1. tetragonal SrCdCl₄ [#88]: Boltzmann equation in r2SCAN proportion of the phonon thermal conductivity due to interband tunnelling at 300 K in r2SCAN 30.1 %, ratio of largest to smallest principal lattice thermal conductivity at 300 K from the phonon Boltzmann equation at the r²SCAN level 1.15, lattice thermal conductivity along the least conductive direction at 300 K (BTE, r2SCAN) 0.69 W m-1 K-1, mean phonon Γ/ω (r2SCAN, 300 K) 6.8 %, average lattice thermal conductivity at 300 K from the Boltzmann transport equation with r2SCAN 0.76 W m-1 K-1
2. CaFe2O4-type BaDy₂O₄: Boltzmann equation in r2SCAN proportion of the phonon thermal conductivity due to interband tunnelling at 300 K in r2SCAN 6.76 %, ratio of largest to smallest principal lattice thermal conductivity at 300 K from the phonon Boltzmann equation at the r²SCAN level 2.37, lattice thermal conductivity along the least conductive direction at 300 K (BTE, r2SCAN) 3.87 W m-1 K-1, mean phonon Γ/ω (r2SCAN, 300 K) 2.3 %, average lattice thermal conductivity at 300 K from the Boltzmann transport equation with r2SCAN 5.79 W m-1 K-1